Crystal & Space group & Method & Remark & Result \\
\hline
Rh2Ni3 & Immm & GGA-PBEsol & - & unit cell volume 117.3 Å³; number of formula units Z 2 \\
Sr$_8$AuAs$_5$ & I$\bar{4}$, tetragonal & r2SCAN+rVV10 & - & cell volume (28 atoms) 840.0 Å³; volume per atom 30.00 Å³ \\
CuTiS$_3$ & Pnma, orthorhombic & r²SCAN & - & unit cell volume 383.0 Å³; number of atoms in the cell 20 \\
Mn$_2$InO$_5$ & Pbam, orthorhombic & r2SCAN+U & - & conventional cell volume (32 atoms) 343.7 Å³; volume per atom 10.74 Å³ \\
V2Mn3Fe4Si3 & Imm2 & r²SCAN & - & volume of the unit cell 260.2 Å³; number of formula units Z 2 \\
zircon-type lutetium orthovanadate & - & HSE & - & unit cell volume 309.5 Å³; number of atoms in the cell 24 \\
La2Au5Sn3 & C2/c & r²SCAN & - & cell volume V (Z = 4) 954.8 Å³; volume per atom 23.87 Å³ \\
YCu2As2 & P-3m1 & GGA-PBEsol & - & volume of the unit cell (Z = 1) 90.24 Å³; volume per atom 18.05 Å³ \\
ordered Na$_{0.5}$Li$_{0.5}$Se & P3m1, trigonal & r²SCAN & - & unit cell volume 180.6 Å³; number of atoms in the cell 8; volume per atom 22.57 Å³ \\
Ti$_7$Pd & I4/mmm, tetragonal & r²SCAN & - & unit cell volume (Z = 2) 269.6 Å³ \\
TiNiGe & Pnma, orthorhombic & r²SCAN & - & unit cell volume (12 atoms) 164.7 Å³ \\
HfMoO$_5$ & C2/m, monoclinic & PET-OMat-S (machine-learned potential) & - & unit cell volume (28 atoms) 408.4 Å³ \\
In$_2$Ga$_2$AlSb$_5$ & C222$_1$, orthorhombic & GGA-PBEsol & doubtful: it relaxed to a cell whose proportions differ from the given one's by over 8% & unit cell volume 1241 Å³; number of formula units Z 4 \\
V2NiPt5 & Pbam & r²SCAN & - & cell volume V (16 atoms) 228.2 Å³ \\
PbTcO$_4$ & I4$_1$/a, tetragonal & r²SCAN & - & conventional cell volume 357.6 Å³; number of formula units Z 4 \\
Rb$_5$NaSOTe & P4mm, tetragonal & GGA-PBEsol & - & cell volume (9 atoms) 368.5 Å³; volume per atom 40.95 Å³ \\